DFT results

CaLa2Au8 (C2/m) by r²SCAN → states at the Fermi level per eV per atom of its element (Ca 3d) 0.20, states at the Fermi level per eV per atom of its element (La 5d) 0.51, states at the Fermi level per eV per atom of its element (La 4f) 0.059, states at the Fermi level per eV per atom of its element (Au 5d) 0.040